Calculations on BiO4Sc (#13) with MACE-MPA-0+D3(BJ) (machine-learned potential) yield a cell volume V (Z = 2) of 156.1 Å³.

Calculations on CaHgSnSr (#129) with r2SCAN yield a unit cell volume (Z = 2) of 240.6 Å³.

Calculations on CCoZr (#189) with r2SCAN yield a unit cell volume (Z = 3) of 102.8 Å³.

Calculations on Ge2NiYZn (#22) with r2SCAN yield a cell volume (20 atoms) of 335.1 Å³.

With SevenNet-0 (machine-learned potential), we obtain for vacancy-ordered double perovskite cesium hexachlorostannate a unit cell volume of 1251 Å³ and a number of formula units Z of 4.

Calculations on AlBa12Zn2 (#87) with PBEsol yield a unit cell volume of 1400 Å³, a number of formula units Z of 2 and a volume per atom of 46.66 Å³.

With r2SCAN, we obtain for As6Mg4NbSb (#8) a conventional cell volume (24 atoms) of 647.9 Å³.

Calculations on Ca4I2STe (#10) with PET-OMat-S (machine-learned potential) yield a volume of the unit cell of 245.6 Å³ and a number of formula units Z of 1.

With HSE06, we obtain for S2Se3Zn5 (#166) a unit-cell volume (hexagonal axes) of 537.1 Å³ and a number of formula units Z of 3.

With r2SCAN, we obtain for CsKO3Si (#2) a unit cell volume of 225.2 Å³ and a number of formula units Z of 2.

With PBEsol, we obtain for GeN4Si2Sn (#82) a cell volume of 200.8 Å³ and a number of formula units Z of 2.

With r2SCAN+U, we obtain for IrNa2NiO4 (#10) a unit-cell volume (Z = 1) of 85.60 Å³.

With MACE-MPA-0 (machine-learned potential), we obtain for CdMgSSe (#160) a cell volume (hexagonal axes, 24 atoms) of 640.4 Å³.

With PBEsol, we obtain for TiPt2Zn2 (C2/m) a cell volume V of 143.9 Å³, a number of formula units Z of 2 and a volume per atom of 14.39 Å³.

With rev-vdW-DF2, we obtain for B2GaN2P (#42) a cell volume of 285.6 Å³, a number of formula units Z of 4 and a volume per atom of 11.90 Å³.

Calculations on Ag2AuInSn4 (#164) with HSE06 yield a conventional cell volume (Z = 1) of 197.3 Å³.

Calculations on KAmW2O8 (C2/m) with r2SCAN yield a unit cell volume of 665.3 Å³ and a number of atoms in the cell of 48.

With r2SCAN, we obtain for Na2ZnTe2 (Ibam) a volume of the conventional unit cell of 578.6 Å³ and a number of formula units Z of 4.

With r2SCAN, we obtain for epsilon-Ag3Sn a volume of the conventional unit cell of 150.8 Å³, a number of atoms in the cell of 8 and a volume per atom of 18.85 Å³.

With r2SCAN+rVV10, we obtain for HfTe5Th (#11) a volume of the conventional unit cell of 473.8 Å³, a number of formula units Z of 2 and a volume per atom of 33.84 Å³.

Calculations on CuLa (#62) with r2SCAN yield a conventional cell volume (Z = 4) of 196.6 Å³.

With r2SCAN, we obtain for AgEuPt4 (#216) a cell volume V (24 atoms) of 436.3 Å³ and a volume per atom of 18.18 Å³.

With vdW-DF3-opt1, we obtain for Cd5HgS4Te2 (#156) a volume of the unit cell of 335.4 Å³, a number of formula units Z of 1 and a volume per atom of 27.95 Å³.

Calculations on Hf4MgN2S (#187) with MS0 yield a volume of the unit cell (Z = 1) of 124.4 Å³ and a volume per atom of 15.55 Å³.

With PBEsol, we obtain for AgNaPbSe2 (#13) a conventional cell volume of 265.9 Å³ and a number of atoms in the cell of 10.

Calculations on GeSSe (#46) with PBEsol+D3 yield a volume of the unit cell (Z = 4) of 310.9 Å³ and a volume per atom of 25.90 Å³.

With r2SCAN, we obtain for SbSc5Te4 (#166) a cell volume V (hexagonal axes, Z = 3) of 769.5 Å³.

Calculations on Al2LuO6Y (#121) with r2SCAN yield a conventional cell volume of 198.4 Å³, a number of atoms in the cell of 20 and a volume per atom of 9.920 Å³.

Calculations on antiperovskite AlCLu3 (#221) with r2SCAN yield a unit-cell volume of 104.9 Å³, a number of atoms in the cell of 5 and a volume per atom of 20.99 Å³.

Calculations on ordered Sc0.8Al0.2N (#87) with PBEsol yield a cell volume V (20 atoms) of 213.8 Å³.

With PBEsol, we obtain for GeSi3O8 (C2) a unit cell volume of 354.6 Å³ and a number of formula units Z of 2.

With r2SCAN+U, we obtain for V3MoO6 (R-3) a cell volume V (hexagonal axes) of 636.6 Å³, a number of formula units Z of 6 and a volume per atom of 10.61 Å³.